Computed values

## GaAl2Te3 (space group C2/m)
r²SCAN+rVV10 results
hole density-of-states effective mass: 1.7 m_e
effective density of states in the valence band at 300 K: 5.6e+19 cm⁻³
E(VB) − E(VB−1): 0.08 eV

## Dy2MgSi2 (space group P4/mbm)
r2SCAN meta-GGA results
calculated density: 6.25 g cm⁻³
energy relative to competing phases: -53 meV per atom
density of states at the Fermi level: 0.29 per eV per atom

## Al1 Au3 Mn1 (space group Cmcm, #63)
r2SCAN meta-GGA results
calculated SOC-corrected band gap: 0.00 eV

## Br6 Cs1 In1 K2 (space group R3, #146)
r²SCAN+rVV10 results
average volume of cesium atoms by Bader partitioning: 39.6 Å^3
average volume of potassium atoms by Bader partitioning: 22.5 Å^3
average volume of indium atoms by Bader partitioning: 15.3 Å^3
average volume of bromine atoms by Bader partitioning: 43.5 Å^3

## Cd1 Ge1 Na1 (space group Imm2, #44)
r2SCAN meta-GGA results
mean Bader charge on sodium atoms: 0.82 e
mean Bader charge on cadmium atoms: -0.14 e
mean Bader charge on germanium atoms: -0.68 e

## Cd1 Hg1 Se4 Zn2 (space group Pm, #6)
HSE06 hybrid DFT results
E<sub>form</sub>: -0.69 eV/atom

## Al1 Ge1 H1 Sr1 (space group P3m1, #156), at 600 kelvin
r2SCAN meta-GGA results
κ<sub>L</sub> ∥ a (within one 100 nm grain): 3.6 W m-1 K-1
single-grain lattice thermal conductivity κ<sub>l</sub> (b axis, 100 nm grain): 3.6 W m-1 K-1
lattice contribution to the thermal conductivity along c within one grain of size 100 nm: 2.4 W m-1 K-1

## Fm-3m BaF<sub>2</sub>(111) on R-3m SnSb<sub>2</sub>Te<sub>4</sub>(0001), lattice match 2
r²SCAN+rVV10 results
work of separation per unit area: 0.220 J/m²
shortest interatomic distance across the interface: 3.11 angstrom
interfacial dipole: 0.0605 eV

## Ag2AlBS4 (space group I-4), at 300 K
r2SCAN meta-GGA results
phonon thermal conductivity: 1.2 W m-1 K-1
lattice thermal conductivity without isotope scattering: 1.2 W m-1 K-1
lattice thermal conductivity at a crystallite size of 100 nm: 1.1 W m-1 K-1
thermal diffusivity due to phonons: 0.65 mm²/s
C<sub>V</sub> per unit volume: 1.87 MJ/(m³ K)
specific-heat-weighted anharmonic phonon linewidth in percent of frequency: 3.7

## As2 Cl1 F1 O6 Ti1 (space group P3, #143)
HSE06+D3 results
calculated density: 3.081 g cm⁻³
average nearest-neighbor distance: 1.733 angstrom
a-axis length: 5.165 angstrom
unit-cell parameter c: 8.122 angstrom
⟨d<sub>NN</sub>⟩ for F: 1.699 angstrom
⟨d<sub>NN</sub>⟩ for Cl: 2.086 angstrom

## B4 Cr1 Pr1 (space group Pbam, #55)
r2SCAN meta-GGA results
mean Bader charge on praseodymium atoms: 1.60 e
mean Bader charge on chromium atoms: 0.91 e
mean Bader charge on boron atoms: -0.63 e

## β-MoGe<sub>2</sub>, (110)-oriented surface, outermost layer MoGe<sub>2</sub>, subsurface MoGe<sub>2</sub>
r2SCAN meta-GGA results
γ<sub>surf</sub>: 1.85 J/m²

## Na1 P1 Rb2 (space group P6<sub>3</sub>/mmc, #194)
DFT-LDA results
average volume per atom: 30.8 Å3/atom

## Al2 Ca1 Se4 (space group Cccm, #66)
HSE06 hybrid DFT results
calculated minimum direct band gap: 4.06 eV
calculated SOC-corrected band gap: 3.87 eV

## Ag1 Hf1 Sc4 (space group P4/mmm, #123)
r2SCAN meta-GGA results
mean Bader charge on scandium atoms: 0.78 e
mean Bader charge on hafnium atoms: -1.50 e
mean Bader charge on silver atoms: -1.62 e

## Cs3 Nb2 O8 Sc1 (space group P-3m1, #164), (0001)-oriented surface
r2SCAN meta-GGA results
γ<sub>surf</sub>: 0.29 J/m²

## FeInF6 (space group R-3)
r²SCAN+U results
average electron effective mass: 49.00 m_e

## Nb3CrN4 (space group R-3m), on the lattice of Hf3CrN4
DFT (PBEsol) results
remark: doubtful
density of states within about 0.2 eV of the Fermi energy: 0.522 states/eV per atom
largest atomic spin magnetic moment: 2.326 Bohr magnetons

## Ag2 Cl6 K3 (space group I4/mmm, #139)
r²SCAN+rVV10 results
electric field gradient V<sub>zz</sub> at Ag: -5.72 ×10²¹ V/m²
Ag quadrupolar asymmetry parameter η<sub>Q</sub>: 0.00

## V2Co3Ga2 (space group R-3m)
r2SCAN meta-GGA results
shortest V–Co bond length: 2.33 angstrom
shortest Co–Ga bond length: 2.49 angstrom

## Fr3Ni2O4 (space group P21/m)
r²SCAN+U results
3d-projected electron count per Ni site in the occupied bands: 8.3
mean energy of the filled nickel 3d states measured from the valence band edge: -2.63 eV
2p-projected electron count per O site in the occupied bands: 5.1
mean energy of the filled oxygen 2p states measured from the valence band edge: -2.81 eV

## BaLuPd2P2 (space group C2/m)
HISS results
calculated E<sub>g</sub>: 0.00 eV

## usovite-type Ba<sub>2</sub>CaCuFe<sub>2</sub>F<sub>14</sub>
r²SCAN+U results
calculated minimum direct band gap: 1.86 eV

## Ba2BiInSe5 (space group Cmc21), Ho on Bi's site, in the growth that favours it most
r²SCAN+rVV10 with HSE06 band edges results
defect formation energy at mid-gap: -0.05 eV

## In1 Te1 (space group P6<sub>3</sub>/mmc, #194)
r²SCAN+rVV10 shifted to the HSE06 gap results
n<sub>∞</sub>: 2.97
clamped-ion dielectric permittivity ε(∞): 8.82
refractive index at a wavelength of 589 nm: 3.45
zero-frequency electronic birefringence Δn(0): 0.126
birefringence value (Δn) at λ = 589 nm: 0.092
optical absorption edge at 1 μm⁻¹ (direct transitions only): 1.32 eV

## C5 Sn3 Ti2 (space group P3m1, #156)
DFT (PBEsol) results
wavenumber of the lowest-lying optical phonon at the Brillouin zone centre (negative if imaginary): 70.89 1/cm
average electronic part of the relative permittivity: 13.20
isotropic average of the lattice thermal conductivity tensor at 300 K: 48.58 W m-1 K-1
lattice thermal conductivity perpendicular to the c axis at 300 K: 62.06 W m-1 K-1
isotopically pure lattice thermal conductivity κ<sub>pure</sub> at 300 K, averaged over x, y and z: 58.29 W m-1 K-1
n<sub>∞</sub> (orientational average): 3.633

## Ca2 H2 O6 S1 (space group C2/c, #15)
r2SCAN meta-GGA results
effective mass of holes at 8° to the c-axis: 4.4 m_e
hole effective mass along the b axis: 8.7 m_e
hole effective mass at 8 degrees from the direction perpendicular to the bc plane: 12 m_e

## anti-CdCl2-type Y<sub>2</sub>C, +3.38% [11-20]/[0001] shear strain
DFT (PBEsol) results
density of states within about 0.2 eV of the Fermi energy: 0.924 states/eV per atom
mean Fermi speed: 2.287 10⁵ m/s
total energy per atom referenced to zero strain: 0.838 meV per atom
shearing stress: 0.389 GPa

## Cs3 K1 S4 (space group Immm, #71)
r²SCAN+rVV10 results
E above hull: 59 meV per atom
E<sub>coh</sub>: 3.04 eV/atom
calculated density: 3.21 g cm⁻³

## C1 Hf2 N2 Nb1 (space group I4/mmm, #139)
DFT (PBEsol) results
room-temperature resistivity: 16.8 μΩ-cm

## C4 Si3 Ti1 (space group P-4m2, #115)
DFT (PBEsol) results
average volume per atom: 11.0 Å3/atom

## I41/amd Sn(100) on Pm-3m ZrIr3(111)
r²SCAN+rVV10 results
work of separation per unit area: 2.86 J/m²
shortest interatomic distance across the interface: 2.62 angstrom
contact potential difference Φ(film) − Φ(substrate): -0.637 eV